DFT results

Q: What does r2SCAN + SOC give for TlCs3Te2O8 in P-3m1?
A: The valence-band spin splitting Δ_v is 0.00 meV, the VB spin-splitting coefficient α is 0.00 eV Å, the spin-orbit-induced spin splitting in the conduction band is 0.00 meV and the spin-splitting coefficient α for conduction electrons is 0.00 eV Å.

Task: estimate the r2SCAN + SOC result for PbTcO4F in C2/m.
Answer: valence-band spin splitting Δ_v 0.00 meV, VB spin-splitting coefficient α 0.00 eV Å, spin-orbit-induced spin splitting in the conduction band 0.00 meV and spin-splitting coefficient α for conduction electrons 0.00 eV Å

Task: estimate the r2SCAN + SOC result for C8H8N2O4S2 in P-1.
Answer: valence-band spin splitting Δ_v 0.00 meV, VB spin-splitting coefficient α 0.00 eV Å, spin-orbit-induced spin splitting in the conduction band 0.00 meV and spin-splitting coefficient α for conduction electrons 0.00 eV Å

Task: estimate the r2SCAN + SOC result for RbHgSe in Pmm2.
Answer: valence-band spin splitting Δ_v 8 meV, VB spin-splitting coefficient α 0.14 eV Å, spin-orbit-induced spin splitting in the conduction band 8 meV and spin-splitting coefficient α for conduction electrons 0.31 eV Å

Task: estimate the r2SCAN + SOC result for orthorhombic perovskite MgNaH3.
Answer: valence-band spin splitting Δ_v 0.00 meV, VB spin-splitting coefficient α 0.00 eV Å, spin-orbit-induced spin splitting in the conduction band 0.00 meV and spin-splitting coefficient α for conduction electrons 0.00 eV Å

Task: estimate the r2SCAN + SOC result for actinium gallium fluoride (AcGaF6) in R-3m.
Answer: valence-band spin splitting Δ_v 0.00 meV, VB spin-splitting coefficient α 0.00 eV Å, spin-orbit-induced spin splitting in the conduction band 0.00 meV and spin-splitting coefficient α for conduction electrons 0.00 eV Å

Q: What does r2SCAN + SOC give for C19H15NO3S in P-1?
A: The valence-band spin splitting Δ_v is 0.00 meV, the VB spin-splitting coefficient α is 0.00 eV Å, the spin-orbit-induced spin splitting in the conduction band is 0.00 meV and the spin-splitting coefficient α for conduction electrons is 0.00 eV Å.

Task: estimate the r2SCAN + SOC result for K3AlP2O8 in C2/m.
Answer: valence-band spin splitting Δ_v 0.00 meV, VB spin-splitting coefficient α 0.00 eV Å, spin-orbit-induced spin splitting in the conduction band 0.00 meV and spin-splitting coefficient α for conduction electrons 0.00 eV Å

Q: What does r2SCAN + SOC give for PdGeO4 in C2/m?
A: The valence-band spin splitting Δ_v is 0.00 meV, the VB spin-splitting coefficient α is 0.00 eV Å, the spin-orbit-induced spin splitting in the conduction band is 0.00 meV and the spin-splitting coefficient α for conduction electrons is 0.00 eV Å.

Q: What does r2SCAN + SOC give for potassium calcium copper chloride (KCaCuCl4) in P2_1/m?
A: The valence-band spin splitting Δ_v is 0.00 meV, the VB spin-splitting coefficient α is 0.00 eV Å, the spin-orbit-induced spin splitting in the conduction band is 0.00 meV and the spin-splitting coefficient α for conduction electrons is 0.00 eV Å.

Task: estimate the r2SCAN + SOC result for CsLiAg2Cl4 in I-42m.
Answer: valence-band spin splitting Δ_v 0.00 meV and spin-orbit-induced spin splitting in the conduction band 0.00 meV

Q: What does r2SCAN + SOC give for BiCd2O6As in Cmc2_1?
A: The valence-band spin splitting Δ_v is 13 meV, the VB spin-splitting coefficient α is 0.15 eV Å, the spin-orbit-induced spin splitting in the conduction band is 0.00 meV and the spin-splitting coefficient α for conduction electrons is 0.09 eV Å.